First-principles data

We ran PBEsol on CdZn3S4 (Amm2) and found that its unit cell volume is 346.5 Å³ and its number of formula units Z is 2. We ran MACE-MPA-0 (machine-learned potential) on CoFe (P-6m2) and found that its cell volume V is 23.18 Å³ and its number of formula units Z is 1. When AlRh7 (Fm-3m) is calculated with PET-OMat-S (machine-learned potential), the unit cell volume (Z = 4) is 446.9 Å³. When CdTe2Zn (P3m1) is calculated with PBEsol, the unit-cell volume (4 atoms) is 124.0 Å³. When Ba4S11Sb4 (Pnnm) is calculated with r2SCAN+rVV10, the cell volume V is 2052 Å³ and the number of formula units Z is 4. When CsLaO7Ta2 (Pmc21) is calculated with r2SCAN, the cell volume (22 atoms) is 345.6 Å³ and the volume per atom is 15.71 Å³. When NaLaZr2O6 (P4/mmm) is calculated with MACE-MPA-0 (machine-learned potential), the unit cell volume (10 atoms) is 143.7 Å³. When BCsNa2O3 (Pmmn) is calculated with MACE-MPA-0 (machine-learned potential), the unit cell volume is 212.2 Å³ and the number of formula units Z is 2. We ran PBEsol on As2HfMg (R-3m) and found that its cell volume (hexagonal axes) is 240.7 Å³ and its number of atoms in the cell is 12. We ran r2SCAN on NaNi4P3 (P4/mmm) and found that its conventional cell volume is 102.3 Å³, its number of atoms in the cell is 8 and its volume per atom is 12.79 Å³. We ran vdW-DF3-opt2 on orthorhombic I and found that its volume of the conventional unit cell (8 atoms) is 315.5 Å³. We ran r2SCAN+U on VO(AsO4) (C2) and found that its unit cell volume (Z = 6) is 513.2 Å³. When AlCa4Cu3 (Pmm2) is calculated with r2SCAN, the conventional cell volume (Z = 1) is 199.0 Å³ and the volume per atom is 24.87 Å³. When tetragonal F6KRb2Sc is calculated with r2SCAN, the cell volume V is 363.0 Å³, the number of formula units Z is 2 and the volume per atom is 18.15 Å³. We ran r2SCAN+D3(BJ) on SnH3Br (Pmn21) and found that its volume of the unit cell is 189.5 Å³ and its number of formula units Z is 2. When AlIn2NSb2 (P3m1) is calculated with rSCAN, the unit cell volume is 156.1 Å³ and the number of atoms in the cell is 6. We ran SevenNet-0 (machine-learned potential) on CdAl4Sb4Se (R3m) and found that its unit cell volume (hexagonal axes) is 901.4 Å³ and its number of formula units Z is 3. We ran PET-MAD-S 1.6 (machine-learned potential) on Al5S4Si (I4/m) and found that its unit cell volume (20 atoms) is 335.3 Å³ and its volume per atom is 16.77 Å³. We ran r2SCAN+rVV10 on C17H16O3S (P-1) and found that its unit cell volume is 674.9 Å³ and its number of atoms in the cell is 74. We ran WC on Ge6Se5Te (C2/m) and found that its cell volume (24 atoms) is 559.7 Å³. We ran r2SCAN+rVV10 on BrCsF4 (Immm) and found that its volume of the conventional unit cell is 450.0 Å³ and its number of atoms in the cell is 24. We ran r2SCAN on C2GdO4Ti4 (P2/m) and found that its cell volume V is 126.7 Å³ and its number of atoms in the cell is 11. We ran r2SCAN on TlNb3O8 (Cmm2) and found that its volume of the conventional unit cell is 1289 Å³, its number of formula units Z is 8 and its volume per atom is 13.43 Å³. When AlAs4B3 (P-43m) is calculated with MACE-MPA-0 (machine-learned potential), the conventional cell volume (Z = 1) is 127.8 Å³.